Calculated properties

## Mg3RuIr2Sn3 [P-62m]
DFT-r2SCAN results
energy above hull: 49 meV/atom
cohesive energy: 4.26 eV/atom
states at Fermi level: 0.48 per eV per atom
unenhanced Sommerfeld coefficient: 10.08 mJ/(mol K²)
density: 9.47 g/cm³
formation energy with spin-orbit coupling: -0.307 eV/atom

## PdTi$_{2}$S$_{4}$ [C2/m, monoclinic]
DFT-r2SCAN results
energy above hull: 7 meV/atom
cohesive energy: 4.92 eV/atom
states at Fermi level: 0.23 per eV per atom
unenhanced Sommerfeld coefficient: 3.78 mJ/(mol K²)
density: 4.49 g/cm³

## ZrCuP [P4/nmm, tetragonal]
DFT-r2SCAN results
energy above hull: 118 meV/atom
cohesive energy: 5.24 eV/atom
states at Fermi level: 0.20 per eV per atom
unenhanced Sommerfeld coefficient: 1.41 mJ/(mol K²)
density: 6.92 g/cm³

## La3Au4Zn4 [Immm]
DFT-r2SCAN results
energy above hull: 5 meV/atom
cohesive energy: 3.53 eV/atom
states at Fermi level: 0.55 per eV per atom
unenhanced Sommerfeld coefficient: 14.3 mJ/(mol K²)
density: 9.90 g/cm³
formation energy with spin-orbit coupling: -0.705 eV/atom

## Y2CuZn5 [Cmcm]
DFT-r2SCAN results
energy above hull: 57 meV/atom
cohesive energy: 2.78 eV/atom
states at Fermi level: 0.49 per eV per atom
unenhanced Sommerfeld coefficient: 9.28 mJ/(mol K²)
density: 6.48 g/cm³

## V$_{2}$MoSe$_{2}$S$_{4}$ [P3m1, trigonal]
r2SCAN+rVV10 results
energy above hull: 56 meV/atom
cohesive energy: 4.67 eV/atom
states at Fermi level: 0.19 per eV per atom
unenhanced Sommerfeld coefficient: 3.96 mJ/(mol K²)
density: 4.64 g/cm³

## BaPt$_{2}$InSn [P4/nmm, tetragonal]
DFT-r2SCAN results
energy above hull: 29 meV/atom
cohesive energy: 4.63 eV/atom
states at Fermi level: 0.42 per eV per atom
unenhanced Sommerfeld coefficient: 4.90 mJ/(mol K²)
density: 10.35 g/cm³
formation energy with spin-orbit coupling: -0.782 eV/atom

## ScGe2 [I41/amd]
DFT-r2SCAN results
energy above hull: 24 meV/atom
cohesive energy: 4.50 eV/atom
states at Fermi level: 0.40 per eV per atom
unenhanced Sommerfeld coefficient: 2.79 mJ/(mol K²)
density: 5.72 g/cm³

## CaPdAl [P$\bar{6}$2m, hexagonal]
DFT-r2SCAN results
energy above hull: 52 meV/atom
cohesive energy: 3.96 eV/atom
states at Fermi level: 0.48 per eV per atom
unenhanced Sommerfeld coefficient: 3.36 mJ/(mol K²)
density: 4.77 g/cm³

## monoclinic Fe$_{3}$Se$_{4}$
r2SCAN+rVV10 results
energy above hull: 57 meV/atom
cohesive energy: 3.99 eV/atom
states at Fermi level: 0.19 per eV per atom
unenhanced Sommerfeld coefficient: 3.22 mJ/(mol K²)
density: 6.07 g/cm³
experiment: density = 6.52 g/cm³ (monoclinic, pseudo NiAs type, powder, 293 K, X-ray density from cell, neutron diffraction)

## TaV$_{5}$Mo$_{6}$ [Immm, orthorhombic]
DFT-r2SCAN results
energy above hull: 28 meV/atom
cohesive energy: 5.54 eV/atom
states at Fermi level: 0.64 per eV per atom
unenhanced Sommerfeld coefficient: 18.1 mJ/(mol K²)
density: 9.51 g/cm³
formation energy with spin-orbit coupling: -0.121 eV/atom

## CaCu$_{5}$ [P6/mmm, hexagonal]
DFT-r2SCAN results
energy above hull: 0.0 meV/atom
cohesive energy: 3.71 eV/atom
states at Fermi level: 0.38 per eV per atom
unenhanced Sommerfeld coefficient: 5.40 mJ/(mol K²)
density: 6.72 g/cm³